DFT results

Task: estimate the r2SCAN result for Tm3Ni6Si2 (Im-3m).
Answer: field gradient Vzz (Ni) 2.03 ×10²¹ V/m², field gradient's asymmetry (Ni) 0.50, quadrupole coupling size (Ni) 7.95 MHz, highest NQR line (Ni) 4.14 MHz and field gradient Vzz (Si) 0.01 ×10²¹ V/m²

Q: What does r2SCAN+rVV10 give for C7H12N4O5 (P21)?
A: The electron mass (along a) is 27 m_e and the electron mass (along b) is 28 m_e.

Task: estimate the r2SCAN result for Ti3NbFe4 (P4/mmm).
Answer: states at the Fermi level per eV per atom of its element (Ti 3d) 0.39, states at the Fermi level per eV per atom of its element (Nb 4d) 0.83 and states at the Fermi level per eV per atom of its element (Fe 3d) 0.61

Q: What does HSE06+SOC give for AuSiAs (C2)?
A: The undoped Seebeck coefficient (600 K) is 96 μV/K and the undoped Seebeck coefficient (900 K) is 67 μV/K.